Computed values

aluminum titanium nitride (AlTiN2) (P4/mmm, tetragonal), absolute temperature 600 K; DFT-r2SCAN; median mean free path (MFP) of heat-conducting phonons: 17 nm; median group velocity v_g of the heat carriers: 5.8 km s⁻¹; median lifetime of heat-carrying phonons: 2.7 ps
MgB2O(OH)6 (P42/n, tetragonal); DFT-r2SCAN; formation energy: -1.81 eV atom⁻¹
VO(OH)2 (C2/c), at 600 K; r2SCAN+U+rVV10; lattice contribution to the thermal conductivity along a within one grain of size 100 nm: 5.2 W/mK; b-axis lattice thermal conductivity of a single 100 nm grain: 8.1 W/mK; single-grain lattice thermal conductivity κ_l (c axis, 100 nm grain): 9.1 W/mK
Fe-Al compound FeAl6 (Cmcm, orthorhombic); DFT-r2SCAN; first moment of the normalized iron partial phonon density of states: 233 cm-1; first moment of the normalized aluminum partial phonon density of states: 262 cm-1
barium calcium gold silicide (BaCaAuSi3) (Fmmm, orthorhombic); DFT-r2SCAN; unscreened intraband plasma energy: 1.62 eV; lowest bare plasma energy over all polarisations: 1.13 eV; ħω of the lowest plasmon: 12.08 eV; percentage of solar radiation absorbed by an opaque slab: 57 %; daylight transmittance of a 10 nm film: 25 %; spectral extent of optical hyperbolicity: 0.00 eV
copper gold bromide (Cu2AuBr4) (P-42m, tetragonal); r2SCAN+rVV10; V/N: 25.7 Å^3/atom
Sr2MgP2 (Cmc21), at 300 K; r2SCAN+rVV10; 50% thermal conductivity accumulation frequency: 49 cm-1; 90% thermal conductivity accumulation frequency: 127 cm-1
MgHg2Cd2Te5 (I-4m2); r2SCAN + SOC (remark: The undoped crystal's own electrons and holes change the coefficient by 10 μV/K or more up to 10¹⁸ per cm³ at 600 K and up to 10¹⁹ at 900 K, and the second set's often at heavier doping and lower temperature too. Those values, of which some even have their sign reversed, hang on the gap, and on giving electrons and holes the same relaxation time. r2SCAN usually makes a gap too narrow. HSE06 gives these bands a gap of 0.77 eV); intrinsic Seebeck coefficient along the a axis at 300 K: -594 μV K⁻¹; intrinsic Seebeck coefficient along the a axis at 600 K: -288 μV K⁻¹; intrinsic Seebeck coefficient along the a axis at 900 K: -186 μV K⁻¹; thermoelectric power of the undoped crystal parallel to the c axis at 300 K: -681 μV K⁻¹; thermoelectric power of the undoped crystal parallel to the c axis at 600 K: -375 μV K⁻¹; thermoelectric power of the undoped crystal parallel to the c axis at 900 K: -270 μV K⁻¹
stannite Cu2CdSiTe4; MACE-MPA-0+D3(BJ) (machine-learned potential); formation energy: -0.10 eV atom⁻¹
Li2Pd3B (P4332); SCAN; cell length a: 6.739 angstrom; vs expt.: a = 6.7 Å (polycrystal, electron diffraction)
hafnium zirconium phosphide (Hf2ZrP) (Cmcm, orthorhombic); DFT-r2SCAN; calculated E_g: 0.00 eV
Zr-Ti-Bi compound Zr2TiBi (P4/mmm, tetragonal); r2SCAN + SOC; Ti orbital magnetic moment (spin quantization axis along a): -0.012 μ_B
magnesium mercury cadmium sulfide (MgHgCd2S4) (I-42m, tetragonal), (102) slab; r2SCAN+rVV10; specific surface energy: 0.57 J m-2
Hg2MgSTe2 (I-4m2), -0.5% biaxial strain in the (110) plane; r2SCAN+rVV10; calculated E_g: 0.53 eV
PbFCl-type ZrOS; DFT-r2SCAN; r2SCAN electronic dielectric constant: 9.23
zirconium telluride (ZrTe5) (Cmcm, orthorhombic); r2SCAN + SOC (remark: The undoped crystal's own electrons and holes change the coefficient by 10 μV/K or more up to 10¹⁹ per cm³ at 300 K, up to 10²⁰ at 600 K and up to 10²⁰ at 900 K, and the second set's often at heavier doping and lower temperature too. Those values, of which some even have their sign reversed, hang on the gap, and on giving electrons and holes the same relaxation time. r2SCAN usually makes a gap too narrow. HSE06 gives these bands a gap of 0.07 eV); σ_aa/τ at zero doping and T = 300 K: 3.6 ×10¹⁸ per Ω m s; σ_aa/τ at zero doping and T = 900 K: 34 ×10¹⁸ per Ω m s